According to r2SCAN shifted to the HSE06 gap, Li$_4$PaS$_4$ (C2/m) has a theoretical absorption onset energy minus bandgap of 0.32 eV, an absorption threshold for vertical transitions at α = 10 μm⁻¹ of 5.39 eV, an α at 589 nm (direct transitions only) of 0.00 per μm and a photovoltaic efficiency limit of a 0.5 μm film from direct optical transitions of 4.9 %.
At the r2SCAN+rVV10 shifted to the HSE06 gap level, CsBeP (C2/m) shows a theoretical absorption onset energy minus bandgap of 0.32 eV, an absorption threshold for vertical transitions at α = 10 μm⁻¹ of 2.93 eV, an α at 589 nm (direct transitions only) of 0.00 per μm and a photovoltaic efficiency limit of a 0.5 μm film from direct optical transitions of 6.1 %.
At the r2SCAN shifted to the HSE06 gap level, Ir$_4$Ge$_5$ (P-4c2) shows a theoretical absorption onset energy minus bandgap of 0.05 eV, an absorption threshold for vertical transitions at α = 10 μm⁻¹ of 1.44 eV, an α at 589 nm (direct transitions only) of 51 per μm and a photovoltaic efficiency limit of a 0.5 μm film from direct optical transitions of 11.0 %.
At the r2SCAN shifted to the HSE06 gap level, Na$_3$Ca$_3$OsO$_8$ (R-3m) shows a theoretical absorption onset energy minus bandgap of 0.06 eV, an absorption threshold for vertical transitions at α = 10 μm⁻¹ of 1.30 eV, an α at 589 nm (direct transitions only) of 8.1 per μm and a photovoltaic efficiency limit of a 0.5 μm film from direct optical transitions of 24.7 %.
According to r2SCAN+rVV10 shifted to the HSE06 gap, PbSe$_2$ (lead diselenide) (Pnnm) has a theoretical absorption onset energy minus bandgap of 0.39 eV, an absorption threshold for vertical transitions at α = 10 μm⁻¹ of 1.14 eV, an α at 589 nm (direct transitions only) of 18 per μm and a photovoltaic efficiency limit of a 0.5 μm film from direct optical transitions of 16.9 %.
According to r2SCAN+rVV10 shifted to the HSE06 gap, W2MoSe6 (P-6m2) has a theoretical absorption onset energy minus bandgap of 0.38 eV, an absorption threshold for vertical transitions at α = 10 μm⁻¹ of 2.04 eV, an α at 589 nm (direct transitions only) of 13 per μm and a photovoltaic efficiency limit of a 0.5 μm film from direct optical transitions of 21.2 %.
At the r2SCAN+rVV10 shifted to the HSE06 gap level, Rb$_2$U$_2$SnTe$_6$ (C2/m) shows a theoretical absorption onset energy minus bandgap of 0.00 eV, an absorption threshold for vertical transitions at α = 10 μm⁻¹ of 1.42 eV and a photovoltaic efficiency limit of a 0.5 μm film from direct optical transitions of 32.5 %.
At the r2SCAN+rVV10 shifted to the HSE06 gap level, Tl2AcNpSe4 (P2/m) shows a theoretical absorption onset energy minus bandgap of 0.10 eV, an absorption threshold for vertical transitions at α = 10 μm⁻¹ of 2.21 eV, an α at 589 nm (direct transitions only) of 0.00 per μm and a photovoltaic efficiency limit of a 0.5 μm film from direct optical transitions of 17.2 %.
At the r2SCAN+rVV10 shifted to the HSE06 gap level, SiSb$_2$ (Pbam) shows a theoretical absorption onset energy minus bandgap of 0.14 eV, an absorption threshold for vertical transitions at α = 10 μm⁻¹ of 1.73 eV, an α at 589 nm (direct transitions only) of 24 per μm and a photovoltaic efficiency limit of a 0.5 μm film from direct optical transitions of 23.9 %.
According to r2SCAN shifted to the HSE06 gap, ordered Cd$_{0.8}$Zn$_{0.2}$O (I4) has a theoretical absorption onset energy minus bandgap of 1.42 eV, an absorption threshold for vertical transitions at α = 10 μm⁻¹ of 2.99 eV, an α at 589 nm (direct transitions only) of 0.00 per μm and a photovoltaic efficiency limit of a 0.5 μm film from direct optical transitions of 5.2 %.
According to r2SCAN shifted to the HSE06 gap, SrCrU$_2$N$_5$ (Immm) has a theoretical absorption onset energy minus bandgap of 0.26 eV, an absorption threshold for vertical transitions at α = 10 μm⁻¹ of 1.72 eV, an α at 589 nm (direct transitions only) of 30 per μm and a photovoltaic efficiency limit of a 0.5 μm film from direct optical transitions of 23.6 %.
According to r2SCAN+rVV10 shifted to the HSE06 gap, C$_6$H$_4$Cl$_2$N$_2$NiS (Pmma) has a theoretical absorption onset energy minus bandgap of 0.85 eV, an absorption threshold for vertical transitions at α = 10 μm⁻¹ of 3.11 eV, an α at 589 nm (direct transitions only) of 0.00 per μm and a photovoltaic efficiency limit of a 0.5 μm film from direct optical transitions of 2.9 %.